Simulation summary

According to HISS, tetragonal WFePt2 [P4/mmm, #123] (remark: other calculations of this phase find no net moment) has a net moment of 3.47 μB/formula unit.
According to r2SCAN+rVV10, monoclinic YBi2ScO8 [C2, #5] has a net moment of 0.00 μB/formula unit.
According to r2SCAN+U, monoclinic Sr7Cu8ZnO16 [Cm, #8] has a net moment of 0.00 μB/formula unit.
At the r2SCAN+D4 level, BF3 [P212121] shows a net moment of 0.00 μB/formula unit.
According to r2SCAN+U, orthorhombic CsKCoO3 [Aem2, #39] has a net moment of 0.00 μB/formula unit.
According to HSE06, monoclinic Bi7Ni4AsO24 [P2/c, #13] has a net moment of 0.00 μB/formula unit.
According to r2SCAN+rVV10, monoclinic BiThTe2 [C2/m, #12] has a net moment of 0.00 μB/formula unit.
According to r2SCAN+rVV10, triclinic Ba7Bi2Te4 [P1, #1] has a net moment of 0.00 μB/formula unit.
According to HSE06, hexagonal BaGa12O19 [P63mc, #186] has a net moment of 0.00 μB/formula unit.
According to PBEsol, tetragonal Sc5Co4In [P4/mmm, #123] (remark: doubtful) has a net moment of 1.19 μB/formula unit.
According to PBE, hexagonal VIr3 [P63/mmc, #194] has a net moment of 0.00 μB/formula unit.
According to PBE, orthorhombic MgFeCr4O8 [Imm2, #44] (remark: another spin order may be lower) has a net moment of 4.00 μB/formula unit.
At the r2SCAN level, orthorhombic Ni5RhIn3Sn3 [Pmm2, #25] shows a net moment of 0.00 μB/formula unit.
According to HSE06+D3, brownmillerite Sr2Co2O5 [Ima2, #46] (remark: in its own antiferromagnetic order) has a net moment of 0.00 μB/formula unit.
At the r2SCAN level, tetragonal Mn5Pt4Au [P4/mmm, #123] (remark: not the ground state) shows a net moment of 22.37 μB/formula unit.
According to PBEsol, tetragonal Y3Fe2Hg [P4/mmm, #123] (remark: not the ground state) has a net moment of 2.52 μB/formula unit.
According to r2SCAN, cubic CoPd [Pm-3m, #221] (remark: other calculations of this phase find no net moment) has a net moment of 2.41 μB/formula unit.
According to r2SCAN+U, orthorhombic Ra4FeO5 [Cmcm, #63] has a net moment of 0.00 μB/formula unit.
According to r2SCAN, CoP [Pnma] has a net moment of 0.29 μB/formula unit.
At the PBE0 level, monoclinic HfMoSb4 [Cm, #8] shows a net moment of 0.00 μB/formula unit.
According to HSE06, LiSiB [F-43m] has a net moment of 0.00 μB/formula unit.
According to r2SCAN, Fe3Al3Sn2 [P-1] has a net moment of 0.00 μB/formula unit.
According to r2SCAN, tetragonal CaCuSn3 [I4mm, #107] has a net moment of 0.00 μB/formula unit.
According to r2SCAN, tetragonal HfFe4Ge6 [I-42m, #121] has a net moment of 0.00 μB/formula unit.
According to r2SCAN, stannite Ag2ZnSnS4 has a net moment of 0.00 μB/formula unit.
At the r2SCAN level, monoclinic TcO(SO4)·H2O [Cc, #9] shows a net moment of 0.00 μB/formula unit.
According to HSE06, sulvanite-type Cu3TaSe4 [P-43m, #215] has a net moment of 0.00 μB/formula unit.
At the PBEsol level, ScVB2O6 [R-3] shows a net moment of 2.0 μB/formula unit.
According to PBEsol+SOC, trigonal CrCdInF6 [P312, #149] (remark: another spin order may be lower) has a net moment of 3.00 μB/formula unit.
At the r2SCANh level, cubic La8YCu7O24 [Pm-3m, #221] shows a net moment of 2.0 μB/formula unit.
According to r2SCAN, rhombohedral NiCO3 [R-3c, #167] has a net moment of 0.00 μB/formula unit.
At the HSE06 level, monoclinic KYGe2O6 [C2/c, #15] shows a net moment of 0.00 μB/formula unit.